crystal & space group & method & result \\
\hline
sodium indium oxide (NaInO₂) & No. 166 & r2SCAN+rVV10 & unit cell volume (hexagonal axes, Z = 3) 146.6 Å³ \\
tungsten aluminum carbide (W₂AlC) & No. 194 & r2SCAN+D3(BJ) & volume of the conventional unit cell 103.3 Å³; number of atoms in the cell 8 \\
SnSi₃O₈ & No. 5 & GGA-PBEsol & cell volume 375.3 Å³; number of formula units Z 2 \\
calciolangbeinite (K₂Ca₂S₃O₁₂) & No. 19 & r²SCAN & volume of the conventional unit cell (Z = 4) 1095 Å³ \\
CuAu-I AlGaAs₂ & - & GFN1-xTB (tight binding) & unit cell volume 91.21 Å³; number of formula units Z 1; volume per atom 22.80 Å³ \\
YGeS & No. 129 & AM05+U & unit cell volume (6 atoms) 121.4 Å³ \\
aluminum scandium indium nitride (Al₂ScInN₄) & No. 10 & r²SCAN & cell volume V 81.08 Å³; number of atoms in the cell 8; volume per atom 10.14 Å³ \\
barium indium oxide (BaIn₂O₄) & No. 14 & r2SCAN+D3 & unit cell volume (Z = 8) 821.0 Å³ \\
HfGeSe₄ & No. 88 & GGA-PBEsol & volume of the unit cell (Z = 4) 534.5 Å³; volume per atom 22.27 Å³ \\
lithium ruthenium silicide (LiRu₃Si₂) & No. 191 & GGA-PBEsol & conventional cell volume 92.38 Å³; number of atoms in the cell 6 \\
PbCsI₂Br perovskite & No. 123 & GGA-PBE & unit cell volume (5 atoms) 247.3 Å³; volume per atom 49.45 Å³ \\
Y2MoBe4S & R-3m & r²SCAN & volume of the unit cell (hexagonal axes, Z = 3) 365.8 Å³ \\